compound, symmetry, system, theory, strain ε at the optimal simple lattice match with AlN(0001) [%], ε_misfit on AlN(0001) (best match with symmetry retained) [%], misfit strain for the best simple symmetry-preserving match to AlN(0001) [%], area of the smallest interface cell matching the AlN(0001) substrate to within 2% [Å²]
Zr2Ta2GaB6, P-6m2, substrate: AlN(0001), r2SCAN, 0.6, 0.6, 0.6, 8